| Compound | Symmetry | System | Theory | Remark | Result | observed |
|---|---|---|---|---|---|---|
| La3AuO | Pnma | - | r2SCAN+rVV10 | - | shortest La–O distance 2.59 Å; shortest La–Au distance 3.06 Å | - |
| TaPt3/InGaAs2(110) stack | - | - | r2SCAN with HSE06 band edges | this method failed its lab check | Schottky barrier Φn 0.01 eV; Schottky barrier Φp 0.51 eV | - |
| KTaO3 | R-3 | - | DFT (r2SCAN) | - | polycrystalline transverse sound velocity 2.519 km/s; ΘD (elastic) 337.9 K | KTaO3 (cubic perovskite, Pm-3m): Debye temperature 594 K (from elastic constants) |
| lithium metatantalate (LiTaO3) | R-3c, #167 | applied [0001]–[1-100] shear of +4.5% | HSE12s | - | theoretical Eg 4.88 eV | unstrained LiTaO3 (R3c): band gap 4.8 eV |
| C12H12Br4CuN2 | P-1, #2 | - | r2SCAN+rVV10 | - | elastic modulus c24 2.1 GPa; elastic modulus c25 -0.8 GPa; elastic modulus c26 0.5 GPa; elastic modulus c34 -5.6 GPa; elastic modulus c35 2.4 GPa; elastic modulus c36 -3.0 GPa | - |
| YCu6Sb | P4/mmm, #123 | - | DFT-PBEsol | - | density of states within about 0.2 eV of the Fermi energy 0.499 states/eV per atom | - |
| Sr8NiMn2N8 | C2/m | - | DFT (r2SCAN) | - | shortest Mn–N distance 1.73 Å; shortest Ni–N distance 1.76 Å; shortest Sr–N distance 2.52 Å | - |
| silver orthothiophosphate (Ag3PS4) | P-43n, #218 | free carriers (electrons) | HSE06 with spin–orbit coupling | - | peak thermoelectric power factor per relaxation time at room temperature 2.0 ×10¹⁰ W/(m K² s); peak thermoelectric power factor per relaxation time at 600 K 5.4 ×10¹⁰ W/(m K² s); peak thermoelectric power factor per relaxation time at 900 K 13 ×10¹⁰ W/(m K² s) | - |